With r2SCAN+rVV10, we obtain for Th₂Na₃KP₄ (P3̄m1, trigonal) a unit-cell volume (20 atoms) of 523.2 Å³ and a volume per atom of 26.16 Å³.
With PBEsol, we obtain for ZnCdMg₂S₄ (P3m1, trigonal) a unit-cell volume of 355.6 Å³ and a number of atoms in the cell of 16.
Calculations on Ag₅FCl₄ (I4/mmm, tetragonal) with PBEsol yield a unit-cell volume (20 atoms) of 407.3 Å³.
Calculations on HfTeH₂ (R3m, rhombohedral) with TM yield a unit-cell volume (hexagonal axes, Z = 3) of 160.7 Å³.
With r2SCAN+rVV10, we obtain for ZnHgSeTe (R3m, rhombohedral) a unit-cell volume (hexagonal axes, 24 atoms) of 683.8 Å³.
With r2SCAN+rVV10, we obtain for AgSr₂PI₂ (P6₃/mmc, hexagonal) a unit-cell volume (12 atoms) of 394.3 Å³.
With MACE-MPA-0 (machine-learned potential), we obtain for LaAlGa2O6 (R3) a unit-cell volume (hexagonal axes, Z = 3) of 335.2 Å³.
Calculations on Cr₇In₂Fe₂S₁₆ (Pm, monoclinic) with r2SCAN yield a unit-cell volume of 517.6 Å³ and a number of formula units Z of 1.
Calculations on Sc(OH)I2·5H2O (P-1) with r2SCAN+rVV10 yield a unit-cell volume of 514.4 Å³ and a number of atoms in the cell of 40.
With WC, we obtain for Hf₃MgO₄ (Pm3̄m, cubic) a unit-cell volume (8 atoms) of 91.25 Å³.
Calculations on NaY2ScS4 (C2/m) with PBE yield a unit-cell volume of 328.6 Å³, a number of atoms in the cell of 16 and a volume per atom of 20.54 Å³.
Calculations on MoNbSe₄ (C2/m, monoclinic) with r2SCAN+D3(BJ) yield a unit-cell volume (24 atoms) of 508.2 Å³.
Calculations on Ta₃Ti₂B₆ (Cmmm, orthorhombic) with r2SCAN yield a unit-cell volume (Z = 2) of 227.5 Å³ and a volume per atom of 10.34 Å³.
With r2SCAN, we obtain for InAlGaP₃ (Cm, monoclinic) a unit-cell volume (48 atoms) of 1060 Å³ and a volume per atom of 22.08 Å³.
Calculations on KCrHfS4 (Pm) with r2SCAN yield a unit-cell volume (7 atoms) of 169.3 Å³.
Calculations on Ti8C4ON3 (R-3m) with r2SCAN yield a unit-cell volume (hexagonal axes, Z = 3) of 471.8 Å³.
Calculations on ZnRu₂Y₃ (P4/mmm, tetragonal) with PBEsol yield a unit-cell volume (6 atoms) of 119.6 Å³.
Calculations on AuKC₂ (P4₂/mmc, tetragonal) with PET-OMat-S (machine-learned potential) yield a unit-cell volume of 211.3 Å³ and a number of atoms in the cell of 8.
With rev-vdW-DF2, we obtain for rock-salt strontium sulphide (Fm3̄m, cubic) a unit-cell volume (Z = 4) of 220.9 Å³ and a volume per atom of 27.61 Å³.
With SevenNet-l3i5 (machine-learned potential), we obtain for Ga₅Al₃Sr₂S₁₄ (P1, triclinic) a unit-cell volume of 601.0 Å³, a number of atoms in the cell of 24 and a volume per atom of 25.04 Å³.
With rev-vdW-DF2, we obtain for PdTh₂ (I4/mcm, tetragonal) a unit-cell volume of 314.6 Å³ and a number of atoms in the cell of 12.
Calculations on Rh₃Mg₂Sc (P3̄m1, trigonal) with r2SCAN yield a unit-cell volume of 91.68 Å³ and a number of atoms in the cell of 6.
With r2SCAN, we obtain for Sn₅Fe₉ (P6̄m2, hexagonal) a unit-cell volume of 221.8 Å³ and a number of atoms in the cell of 14.
Calculations on Sb4SeS2 (R-3m) with r2SCAN+D4 yield a unit-cell volume (hexagonal axes) of 572.0 Å³, a number of formula units Z of 3 and a volume per atom of 27.24 Å³.
With r2SCAN, we obtain for HfAu4Zn3 (P4/mmm) a unit-cell volume (8 atoms) of 133.5 Å³.
With vdW-DF-cx, we obtain for Pd₅Sr (P6/mmm, hexagonal) a unit-cell volume (Z = 1) of 109.1 Å³.
Calculations on zirconium (Ibam, orthorhombic) with EAM (force field) (remark: doubtful: it relaxed to a cell whose proportions differ from the given one's by over 8%) yield a unit-cell volume (12 atoms) of 285.3 Å³.
Calculations on ZnCu₂Au (F222, orthorhombic) with r2SCAN yield a unit-cell volume (16 atoms) of 216.5 Å³.
Calculations on Ni₂LaMgP₂ (P3̄m1, trigonal) with PET-OMat-S (machine-learned potential) yield a unit-cell volume of 96.36 Å³ and a number of formula units Z of 1.
With r2SCAN+D3(BJ), we obtain for Mg₂PI (R3m, rhombohedral) a unit-cell volume (hexagonal axes) of 352.9 Å³ and a number of atoms in the cell of 12.
With PET-OMAD-S (machine-learned potential), we obtain for Ga₃P₂As (Pmn2₁, orthorhombic) a unit-cell volume of 251.1 Å³ and a number of atoms in the cell of 12.
With SevenNet-0 (machine-learned potential), we obtain for V3Cr2 (I4/mmm) a unit-cell volume of 124.9 Å³ and a number of atoms in the cell of 10.